DFT-PBE run on LuAlO3 (C2/m) finished: volume of the conventional unit cell = 234.3 Å³, number of atoms in the cell = 20
DFT-PBEsol run on Ni2Ga (P63/mmc) finished: volume of the conventional unit cell (Z = 2) = 68.35 Å³
MACE-MPA-0+D3(BJ) (machine-learned potential) run on YGaAl2N4 (Pmm2) finished: volume of the conventional unit cell (Z = 1) = 98.71 Å³
DFT-r2SCAN run on NiRh4Ir (Cmc2_1) finished: volume of the conventional unit cell (Z = 4) = 322.6 Å³
DFT-r2SCAN run on SrIr2In3 (P6/mmm) finished: volume of the conventional unit cell (6 atoms) = 135.3 Å³
DFT-r2SCAN run on YbRuH3 (Pm-3m) finished: volume of the conventional unit cell = 47.20 Å³, number of formula units Z = 1
DFT-HSE06 run on CrVO4-type GaPO4 finished: volume of the conventional unit cell = 249.8 Å³, number of atoms in the cell = 24
r2SCAN+U run on Fe2PdO6 (P312) finished: volume of the conventional unit cell = 89.91 Å³, number of atoms in the cell = 9